Computed values

DFT (r2SCAN) predicts that Sc8PtGa2 (space group C2/m) has an absorption of a small sphere in water (400 to 700 nm) of 21 μm²/μm³ and an absorption of a small sphere in water (700 to 1350 nm) of 5.2 μm²/μm³.
hybrid DFT (HSE06) predicts that fluorine substituting for oxygen in Sn2BaO3 (space group C2/c) (site 4e at 0 0.63 0.25) has a transition level above valence band (+1/-1) of 1.33 eV and a transition level below conduction band (+1/-1) of 0.39 eV.
HSE06+BSE gives monoclinic AlNbO4 (space group C2/m) (-1.5% uniaxial strain along [010]) a binding energy of the lowest direct exciton of 1.071 eV, an energy of the lowest bright exciton of 4.473 eV and a refractive index at 589 nm with excitons of 2.081.
DFT (r2SCAN) gives Sr3PtIn3 (space group C2/m) an elastic constant (C46) of 3.3 GPa.
hybrid DFT (HSE06) gives NbCs2At2Br4 (space group I4/mmm) a theoretical band gap of 0.96 eV.
DFT (r2SCAN) gives huntite-type YSc3B4O12 an electron density of states mass of 13 m_e, an effective density of conduction states at 300 K of 1.2e+21 per cm³, a distance to the next conduction band of 0.03 eV, a hole mass of 4.0 m_e, a hole density of states mass of 3.4 m_e and an effective density of valence states at 300 K of 1.5e+20 per cm³.
anisotropic Eliashberg theory in r2SCAN predicts that Nd4SbTe3 (space group I4/mmm) has a superconducting temperature by anisotropic Eliashberg theory in r2SCAN of 0.4 K.
DFT (r2SCAN) gives platinum substituting for cobalt in Ga3Ni2Co (space group P4/mmm) (1 in 4) a lattice constant a of 2.937 Å, a lattice constant c of 8.463 Å, a mean distance from the doped site to its 8 nearest neighbours of 2.596 Å and a change in volume per atom of 3.258 %.
DFT (r2SCAN) predicts that Ni4TiSi2 (space group P4_2/mnm) has a nearest neighbours (Ni–Si) of 2.25 Å and a nearest neighbours (Ti–Si) of 2.69 Å.
r2SCAN+rVV10 predicts that U2AgTl3Te6 (space group C2/m) has a site moments (U) of 2.22 μB.
DFT (r2SCAN) gives NbFe4Ag (space group F-43m) a volume of 13.6 Å³ per atom.
HSE06+SOC predicts that the In0.4375Ga0.5625Sb–In0.125Al0.875Sb heterointerface, strained to In0.25Al0.75Sb (001) has an electron barrier from the first layer into the second of 0.756 eV, a hole barrier from the first layer into the second of 0.395 eV, a theoretical first layer's gap of 0.256 eV and a theoretical second layer's gap of 1.41 eV.
hybrid DFT (HSE06) gives Ga4La3 (space group Immm) an elastic Debye temperature of 269.6 K.
DFT (r2SCAN) predicts that Sc2LiCl6 (space group R3) has a magnetisation of 0.056 T.
HSE06+SOC gives electrons in the conduction band of 15R-silicon carbide a Seebeck coefficient at 300 K (doping 1e+18 per cm³) of -466 μV/K, a Seebeck coefficient at 300 K (doping 1e+19 per cm³) of -271 μV/K, a Seebeck coefficient at 300 K (doping 1e+20 per cm³) of -105 μV/K and a Seebeck coefficient at 300 K (doping 1e+21 per cm³) of -24 μV/K.
r2SCAN with HSE06 band edges gives sulfur substituting for oxygen in rock-salt calcium oxide (in the growth that favours it most) a formation energy with Fermi level at valence band top (charge 0) of 2.07 eV.
hybrid DFT (HSE06) gives chlorine substituting for sulfur in BeHgS2 (space group I-42d) (remark: further charges may be stable) a transition level above valence band (+1/-1) of 2.40 eV and a transition level below conduction band (+1/-1) of 0.10 eV.
DFT (r2SCAN) predicts that a small hole polaron in Sr2BaF6 (space group I4/mmm) has a trapping energy of 1.76 eV, a level above valence band of 4.50 eV and a distortion energy of 2.74 eV.
DFT (r2SCAN) predicts that Fe4RuV (space group F-43m) (on the lattice of TaRuFe4) (remark: doubtful) has a lowest optical phonon at the zone centre (negative if imaginary) of 95.83 cm⁻¹.
DFT (r2SCAN) gives Ti5Ge3N (space group P6_3/mcm) a shear modulus of 112 GPa, a Young's modulus of 272 GPa, a Poisson ratio of 0.22, a density of 6.14 g/cm³, a hydrostatic bulk modulus of 160 GPa and a universal anisotropy index of 0.02.
DFT (r2SCAN) gives Zn5Pd5Mg2 (space group C2/m) a resistivity times mean free path along worst axis of 16.7 ×10⁻¹⁶ Ω m².
DFT-PBEsol predicts that SnSi2O6 (space group C222) (P2 order with 33% unlike pairs) has a formation energy of -2.33 eV per atom.
PBEsol+DMFT at 600 K with a fixed double counting, paramagnetic gives V5Ga2S8 (space group P1) (double counting: fixed, bands: pbesol, kelvin: 600) a paramagnet's gap by DMFT of 0.0 eV, a paramagnet's largest lasting local moment along one axis by DMFT of 2.39 μB and a largest instantaneous local moment along one axis by DMFT of 2.70 μB.
hybrid DFT (HSE06) predicts that ScKO2 (space group P6_3/mmc) has a theoretical band gap of 5.48 eV.